Computed values

Within PET-OMat-S (machine-learned potential), MnCoLi2 in P4/mmm is found to have a unit cell volume of 51.17 Å³, a number of formula units Z of 1 and a volume per atom of 12.79 Å³.
AlTaNi₂ in Fm3̄m, no. 225 was studied in DFT (r2SCAN), where its unit cell volume (Z = 4) equals 209.9 Å³.
ScSI in Pmmn, no. 59 was studied in vdW-DF-cx, where its conventional cell volume equals 172.9 Å³, its number of formula units Z equals 2 and its volume per atom equals 28.82 Å³.
ordered InP₀.₅Sb₀.₅ in P3m1, no. 156 was studied in r2SCAN+D4, where its unit cell volume equals 119.8 Å³, its number of atoms in the cell equals 4 and its volume per atom equals 29.96 Å³.